PET-MAD-S 1.6 (machine-learned potential) run on Li2BiAsF12 in P-1 finished: cell volume V = 200.3 Å³, number of formula units Z = 1
MACE-MPA-0 (machine-learned potential) run on MnFe4Ni3 in Pmm2 finished: unit-cell volume = 91.47 Å³, number of formula units Z = 1